Simulation summary

Rb2Te2 (space group P-62m, no. 189) by strained cells' stresses (r2SCAN+rVV10) -> P-wave modulus M as provided to AMSET 23 GPa
CuAlTe2 (space group I-42d, no. 122), temperature: 600, carriers: electrons, doping: 19 by strained cells' stresses (r2SCAN+rVV10) -> P-wave modulus M as provided to AMSET 95 GPa
PdGeS (space group P213, no. 198), temperature: 600, bands: hse06, carriers: holes, doping: 19 by strained cells' stresses (r2SCAN+rVV10) -> P-wave modulus M as provided to AMSET 213 GPa
Sn5TeS4 (space group Cmc21), temperature: 600, bands: hse06, carriers: holes, doping: 19 by strained cells' stresses (r2SCAN) -> P-wave modulus M as provided to AMSET 40 GPa
Tl2HfTe3 (space group P21/m) by strained cells' stresses (r2SCAN+rVV10) -> P-wave modulus M as provided to AMSET 53 GPa
Hg3W4Mo2Se12 (space group C2/m, no. 12), temperature: 600, bands: hse06, carriers: electrons, doping: 19 by strained cells' stresses (r2SCAN+rVV10) -> P-wave modulus M as provided to AMSET 80 GPa
AgCu2TaTe4 (space group P-42m), temperature: 600, bands: hse06, carriers: holes, doping: 19 by strained cells' stresses (r2SCAN+rVV10) -> P-wave modulus M as provided to AMSET 57 GPa
MgBeSi2P4 (space group I-4, no. 82), temperature: 600, carriers: electrons, doping: 19 by DFT (r2SCAN) -> P-wave modulus M as provided to AMSET 157 GPa